1. orthorhombic B₂Os in No. 59: rVV10 heat of formation -0.15 eV per atom
2. AgF₅Ge in No. 15, electrons: HSE06 + spin-orbit coupling thermoelectric power (TEP) at 600 K with doping of 1e+18 per cubic centimetre -506 uV/K, thermoelectric power (TEP) at 600 K with doping of 1e+19 per cubic centimetre -310 uV/K, thermoelectric power (TEP) at 600 K with doping of 1e+20 per cubic centimetre -133 uV/K
3. Mn3TeO8 in C2/m: r2SCAN+U+rVV10 density-of-states mass of conduction electrons 2.8 m0, effective conduction band density of states (300 K) 1.2e+20 cm⁻³, energy difference from the first conduction band to the next with the same spin 0.24 eV, mh 1.3 m0, hole density-of-states effective mass 1.9 m0, 300 K effective density of valence-band states NV 6.8e+19 cm⁻³
4. NaMg2InF8 in Cmmm: r2SCAN meta-GGA average net Bader charge per Na atom 0.90 e, average net Bader charge per Mg atom 1.80 e, average net Bader charge per In atom 2.21 e, average net Bader charge per F atom -0.84 e